Computed values

## PrTiGe in P4/nmm, tetragonal
r2SCAN meta-GGA results
net moment without 4f moments: 0.00 μB per formula unit

## TbNpPo4 in Imm2, orthorhombic
r2SCAN+rVV10 results
net moment without 4f moments: 3.67 μB per formula unit
magnetisation without 4f moments: 0.21 T
spin polarisation at Fermi level percent without 4f moments: 36

## Tm6PuO12 in R-3
r2SCAN meta-GGA results
net moment without 4f moments: 2 μB per formula unit
magnetisation without 4f moments: 0.093 T

## Nd3Mn4Sn4 in Immm, orthorhombic
r2SCAN meta-GGA results
net moment without 4f moments: 0.00 μB per formula unit